Computed values

r2SCAN+rVV10 gives Ca₂LaSe₃ (#164) a formation energy from the elements of -2.28 eV per atom. r2SCAN+U predicts that Ca₃ZnCoO₆ (#15) has a formation energy from the elements of -2.42 eV per atom.